First-principles data

Calculations on rock salt VC with rVV10 yield a unit cell volume (Z = 4) of 73.11 Å³ and a volume per atom of 9.139 Å³. With PBEsol, we obtain for monoclinic MoNbGe4 (C2/m, No. 12) a unit cell volume (12 atoms) of 184.7 Å³ and a volume per atom of 15.39 Å³. Calculations on rhombohedral YLaCI2 (R3m, No. 160) with BEEF-vdW yield a unit cell volume (hexagonal axes, 15 atoms) of 464.5 Å³. Calculations on tetragonal CoRuGeSi (P4mm, No. 99) with SevenNet-0 (machine-learned potential) yield a unit cell volume (4 atoms) of 49.61 Å³. With PBEsol, we obtain for rhombohedral ordered Cd0.5Zn0.5S0.5Se0.5 (R3m, No. 160) a unit cell volume (hexagonal axes) of 282.9 Å³ and a number of atoms in the cell of 12. Calculations on B2 FeCo with EAM (force field) yield a unit cell volume of 22.75 Å³, a number of formula units Z of 1 and a volume per atom of 11.37 Å³. Calculations on orthorhombic NiCu2GeS4 (Fmm2, No. 42) with PBEsol yield a unit cell volume of 551.1 Å³, a number of formula units Z of 4 and a volume per atom of 17.22 Å³. With PET-OMat-S (machine-learned potential), we obtain for trigonal Zn3Mg3S5Se (P3m1, No. 156) a unit cell volume (Z = 1) of 266.7 Å³. With MACE-MPA-0 (machine-learned potential), we obtain for Ca2Zr2Ni3O8 (I4/mmm) a unit cell volume (30 atoms) of 381.2 Å³ and a volume per atom of 12.71 Å³. With PBE, we obtain for tetragonal Cu2Ca3O4Cl2 (I4/mmm, No. 139) a unit cell volume of 327.8 Å³, a number of formula units Z of 2 and a volume per atom of 14.90 Å³. With MACE-MPA-0 (machine-learned potential), we obtain for tetragonal SnPbSSe (P4/mmm, No. 123) a unit cell volume of 110.7 Å³ and a number of atoms in the cell of 4. Calculations on CsNa2Sb (Pmmn) with HSE06+D3 yield a unit cell volume (Z = 2) of 276.1 Å³. With r2SCAN, we obtain for cubic FeSc3Y (Pm-3m, No. 221) a unit cell volume of 120.7 Å³ and a number of atoms in the cell of 5. Calculations on cubic NiI (F-43m, No. 216) with r2SCAN+rVV10 yield a unit cell volume (Z = 4) of 193.8 Å³ and a volume per atom of 24.23 Å³. Calculations on cubic Bi2O3 (I-43d, No. 220) with r2SCAN yield a unit cell volume (40 atoms) of 874.8 Å³. Calculations on TaPtS4 (P2/m) with optB88-vdW yield a unit cell volume (6 atoms) of 121.6 Å³. Calculations on tetragonal GaAgSrGe2 (I-4m2, No. 119) with PBEsol yield a unit cell volume of 211.1 Å³ and a number of atoms in the cell of 10. Calculations on rhombohedral ordered PbTe0.5Se0.5 (R-3m, No. 166) with LDA yield a unit cell volume (hexagonal axes, 12 atoms) of 358.8 Å³. Calculations on trigonal Ti2MoN3 (P-3m1, No. 164) with PBE yield a unit cell volume (6 atoms) of 58.55 Å³. With PBE, we obtain for Co2Rh4GaGe (R-3m) a unit cell volume (hexagonal axes, 24 atoms) of 322.8 Å³. With PBEsol, we obtain for tetragonal Al8PtIrFe6 (I4/mmm, No. 139) a unit cell volume (32 atoms) of 386.0 Å³. With r2SCAN+rVV10, we obtain for monoclinic AlBeCdAgS4 (Pc, No. 7) a unit cell volume (16 atoms) of 318.7 Å³ and a volume per atom of 19.92 Å³. With PBEsol, we obtain for Rb2ZrClBr5 (I4mm) a unit cell volume of 586.3 Å³ and a number of formula units Z of 2. With PBE, we obtain for W2SeO9 (P4/mmm) a unit cell volume (Z = 1) of 164.5 Å³.